crystal, symmetry, theory, p-type limit of EF − EV(G0W0) [eV], n-type Fermi-level limit below the G₀W₀ conduction band edge [eV]
Li2SiO3, "Cmc2_1, No. 36", "r2SCAN for the defects, against the other code's G0W0 band edges", 2.35, 1.44